AgCl₅PuTl in C2/c, #15 by r2SCAN+U => magnetic polarization J 0.24 T
EuHgSn in P6₃mc, #186 by r2SCAN meta-GGA => magnetic polarization J 0.99 T, Fermi-level spin polarization 65 %
Pd₄Pt in I4/m, #87 by r2SCAN meta-GGA => magnetic polarization J 0.34 T, Fermi-level spin polarization -60 %
CsPaPdTe₃ in P2₁/m, #11 by r2SCAN+rVV10 => magnetic polarization J 0.012 T, Fermi-level spin polarization 85 %
CaIrPt in Imma by r2SCAN meta-GGA => magnetic polarization J 0.025 T, Fermi-level spin polarization -3 %
Ba8Mg2In in Immm by r2SCAN meta-GGA => magnetic polarization J 0.075 T, Fermi-level spin polarization 4 %
PuSbOS2 in P21/m by r2SCAN+rVV10 => magnetic polarization J 0.56 T, Fermi-level spin polarization 81 %
NiO₄PtTl in Imma, #74 by r2SCAN+U => magnetic polarization J 0.19 T, Fermi-level spin polarization -6 %
BCeMoO₆ in P2₁/c, #14 by r2SCAN+U => magnetic polarization J 0.10 T
Br₂F₄MoRb₂ in I4/mmm, #139 by r2SCAN+U+rVV10 => magnetic polarization J 0.10 T
CoFe₈ in I4/mmm, #139 by r2SCAN meta-GGA => magnetic polarization J 2.56 T, Fermi-level spin polarization -66 %
Mn₂S₆SnTl₂ in C2/m, #12 by r2SCAN meta-GGA => magnetic polarization J 0.36 T, Fermi-level spin polarization 100 %
Cs2KUF8 in I-4m2 by r2SCAN+U => magnetic polarization J 0.047 T
F₉Hg₂K₃Li in P-3m1, #164 by r2SCAN meta-GGA => magnetic polarization J 0.050 T, Fermi-level spin polarization -99 %
F₄H₈N₂OV in Pna2₁, #33 by r2SCAN+U+rVV10 => magnetic polarization J 0.092 T
CeF₄Na in I4₁/amd, #141 by r2SCAN+U => magnetic polarization J 0.13 T
Br₆GdLiNa₂ in R3, #146 by r2SCAN+rVV10 => magnetic polarization J 0.28 T
Cr₄PdV₅ in P4/mmm, #123 by r2SCAN meta-GGA => magnetic polarization J 0.029 T, Fermi-level spin polarization -71 %
Ba₃F₁₀Np in Cmcm, #63 by r2SCAN+U => magnetic polarization J 0.15 T
Sn₂Ta₃Ti₃ in Pmm2, #25 by r2SCAN meta-GGA => magnetic polarization J 0.29 T, Fermi-level spin polarization 7 %
Fe3W4N8 in C2/m by r2SCAN meta-GGA => magnetic polarization J 0.30 T, Fermi-level spin polarization -64 %
Fe₈MnY₃ in R3m, #160 by r2SCAN meta-GGA => magnetic polarization J 1.28 T, Fermi-level spin polarization -73 %
Ag₂Br₈KMn in P-1, #2 by r2SCAN+U+rVV10 => magnetic polarization J 0.15 T, Fermi-level spin polarization 10 %
CuTiZn in P-62m, #189 by r2SCAN meta-GGA => magnetic polarization J 0.21 T, Fermi-level spin polarization 6 %